{"compound": "O6 Sc2 Sr3", "space_group": "No. 139", "system": "point defect Sr_Sc", "method": "r2SCAN with HSE06 band edges", "number of unpaired electrons (q = +1)": 0.00, "number of unpaired electrons (q = 0)": 1, "number of unpaired electrons (q = -1)": 0.00}
{"compound": "K2Mn2Si3O9", "space_group": "Pc", "method": "r2SCAN+U", "number of 3p electrons per potassium atom in filled states": 6.0, "occupied K 3p band centre relative to the VBM [eV]": -13.26, "number of 3d electrons per manganese atom in filled states": 5.2, "occupied Mn 3d band centre relative to the VBM [eV]": -2.23, "number of 3p electrons per silicon atom in filled states": 0.9, "occupied Si 3p band centre relative to the VBM [eV]": -5.68}
{"compound": "Cu1 In1 Y1", "space_group": "No. 189", "system": "interchange of one Cu atom and one In atom, charge: 0", "method": "r2SCAN", "energy required to interchange two atoms on nearby lattice sites [eV]": 0.82}
{"compound": "Fe1 Pt1 Sb2 Ti2", "space_group": "No. 122", "system": "point defect C_Sb, under the most favorable growth conditions for the defect", "method": "r2SCAN with HSE06 band edges", "remark": "further charges may be stable", "formation energy for E_F in the middle of the band gap [eV]": 4.99}
{"compound": "Ta1 W3", "space_group": "No. 71", "method": "r2SCAN", "unscreened free-carrier plasma energy ħω_p [eV]": 6.60, "lowest unscreened intraband plasma energy over electric-field directions [eV]": 6.39, "quasi-static Q_LSPR (−ε_1/ε_2) at 633 nm": 0.10, "absorptance averaged over the solar spectrum in the opaque limit [%]": 37, "visible transmittance T_vis at a film thickness of 10 nm [%]": 20, "spectral width of the indefinite-permittivity range [eV]": 0.00}
{"compound": "CuGaSnSe4", "space_group": "I-4", "experiment": "CuGaSnSe4 (tetragonal): density = 5.42 g/cm³ (calculated from X-ray cell)", "method": "r2SCAN+rVV10", "density ρ [g/cm³]": 5.49, "decomposition energy (negative if stable) [meV per atom]": 12, "E_coh [eV atom⁻¹]": 3.56}
{"compound": "Mg3AuAl3Ge2", "space_group": "P-62m", "method": "r2SCAN", "average volume per atom [A^3/atom]": 17.9}
{"compound": "LaNiGa3", "space_group": "I-4m2", "method": "r2SCAN", "density of states at the Fermi level [per eV per atom]": 0.45}
{"compound": "Ag2S3", "space_group": "Fdd2", "system": "Ag 3d core level, reference: silver, in space group 225", "method": "r2SCAN", "binding energy E_B (E_VBM = 0) [eV]": 368.53, "chemical shift of the core level [eV]": 0.23, "core-level shift excluding final-state screening [eV]": -0.53, "relaxation contribution to the binding energy shift [eV]": 0.77}
{"compound": "CuCoTeO6", "space_group": "Pc", "method": "r2SCAN+U", "E_above_hull [meV per atom]": 52, "density ρ [g/cm³]": 6.39, "E_form (SOC) [eV atom⁻¹]": -0.973}
{"compound": "Ba1 Be1 N3 Np1", "space_group": "No. 2", "method": "r2SCAN", "E_above_hull [meV per atom]": 28, "E_coh [eV atom⁻¹]": 5.36, "density ρ [g/cm³]": 7.40, "E_form (SOC) [eV atom⁻¹]": -1.284}
{"compound": "Bi1 Zn12", "space_group": "No. 139", "method": "r2SCAN", "bismuth electric field gradient (V_zz) [×10²¹ V/m²]": -6.64, "EFG asymmetry parameter η at the Bi site": 0.00, "absolute value of eQV_zz/h at the bismuth nucleus [MHz]": 67.7, "highest Bi NQR frequency [MHz]": 11.3}
{"compound": "Cu1 O1 Sb1 Se2 Sr1", "space_group": "No. 11", "method": "r2SCAN", "RMS atomic displacement (Sb, a axis, 298 K) [angstrom]": 0.130, "rms displacement of Sb along the b axis at 298 K [angstrom]": 0.109, "rms displacement of Sb along c at 298 K [angstrom]": 0.116, "RMS atomic displacement (O, a axis, 298 K) [angstrom]": 0.104, "rms displacement of O along the b axis at 298 K [angstrom]": 0.100, "rms displacement of O along c at 298 K [angstrom]": 0.104}
{"compound": "Ag2 Cd1 Se2 Sn1 Te2", "space_group": "No. 42", "method": "r2SCAN+rVV10", "remark": "may be too low, without LO-TO splitting", "ω_max [cm-1]": 218}
{"compound": "MnAl (manganese aluminum)", "space_group": "No. 221", "method": "PBEsol+DMFT", "largest long-lived d-shell local moment in the paramagnetic state [Bohr magnetons]": 2.517, "maximum equal-time d-shell moment [Bohr magnetons]": 2.936}
{"compound": "HfCuGeAs", "space_group": "P4/nmm", "method": "r2SCAN", "hafnium electric field gradient (V_zz) [×10²¹ V/m²]": 2.75, "EFG asymmetry parameter η at the Hf site": 0.00, "absolute value of eQV_zz/h at the hafnium nucleus [MHz]": 224, "highest Hf NQR frequency [MHz]": 48.1, "copper electric field gradient (V_zz) [×10²¹ V/m²]": 1.42, "EFG asymmetry parameter η at the Cu site": 0.00}
{"compound": "LiFeF4", "space_group": "Cmmm", "system": "+0.8% uniaxial strain along [100]", "method": "r2SCAN", "magnetic moment [μB per atom]": 0.00}
{"compound": "CsSbF4", "space_group": "Pbam", "system": "Ba on Cs's site, site 4h at 0.14 0.76 0.5", "method": "r2SCAN with HSE06 band edges", "zero-phonon line (ZPL) for hole capture at q = -1 [eV]": 4.15, "Franck–Condon relaxation energy on hole trapping by the -1 charge state [eV]": 1.01, "mean phonon energy of the q → q + 1 hole-capture transition with q = -1 [meV]": 37, "PL band maximum ħω_max for radiative capture of a VBM hole in charge state -1 [eV]": 3.14, "PL FWHM (300 K, hole capture, initial charge -1) [eV]": 0.58}
{"compound": "amorphous Ge27Se73", "method": "a learned potential", "density ρ [g/cm³]": 3.868, "atomic number density ρ_0 [atoms/nm³]": 30.149, "average coordination": 2.543}
{"compound": "Al7 Pt1", "space_group": "No. 12", "method": "PET-OMat-S (machine-learned potential)", "bulk modulus B_0 [GPa]": 88}
{"compound": "Co3 Cr1", "space_group": "No. 139", "system": "-0.5% biaxial strain parallel to (001)", "method": "PBEsol", "remark": "doubtful", "average DOS within approximately ±0.2 eV of the Fermi level [states/eV per atom]": 1.251, "average Fermi velocity [10⁵ m/s]": 2.442, "spin polarization near the Fermi level [%]": -20.08, "maximum local spin moment [Bohr magnetons]": 0.941, "energy relative to the unstrained structure [meV per atom]": 0.678, "average of the two in-plane principal stresses (tension taken as positive) [GPa]": -1.988}
{"compound": "Cu2 O3 Sr1", "space_group": "No. 65", "system": "+3% uniaxial strain parallel to [001]", "method": "r2SCAN", "average DOS within approximately ±0.2 eV of the Fermi level [states/eV per atom]": 0.307, "energy relative to the unstrained structure [meV per atom]": 3.317, "uniaxial normal stress (compression negative) [GPa]": 2.949}
{"compound": "RbK2CdH5", "space_group": "I4/mcm", "method": "r2SCAN", "rubidium electric field gradient (V_zz) [×10²¹ V/m²]": -2.83, "EFG asymmetry parameter η at the Rb site": 0.00, "absolute value of eQV_zz/h at the rubidium nucleus [MHz]": 9.15, "highest Rb NQR frequency [MHz]": 4.57, "potassium electric field gradient (V_zz) [×10²¹ V/m²]": -1.51, "EFG asymmetry parameter η at the K site": 0.26}
{"compound": "Cu3Au (111) on top of Zr-terminated SrZrO3 (101)", "method": "r2SCAN+rVV10", "interlayer distance at the interface [angstrom]": 2.24}